Simulation summary

With r2SCAN+SOC, we obtain for electrons in BaS3 in P-421m a Seebeck coefficient at 300 K and a carrier concentration of 1e+18 cm⁻³ of -517 μV/K, a Seebeck coefficient at 300 K and a carrier concentration of 1e+19 cm⁻³ of -320 μV/K, a Seebeck coefficient at 300 K and a carrier concentration of 1e+20 cm⁻³ of -141 μV/K and a Seebeck coefficient at 300 K and a carrier concentration of 1e+21 cm⁻³ of -54 μV/K.
Calculations on mobile holes (h⁺) in CuLaOSe in No. 129 with r2SCAN+SOC yield a Seebeck coefficient at 300 K and a carrier concentration of 1e+18 cm⁻³ of 513 μV/K, a Seebeck coefficient at 300 K and a carrier concentration of 1e+19 cm⁻³ of 320 μV/K, a Seebeck coefficient at 300 K and a carrier concentration of 1e+20 cm⁻³ of 162 μV/K and a Seebeck coefficient at 300 K and a carrier concentration of 1e+21 cm⁻³ of 59 μV/K.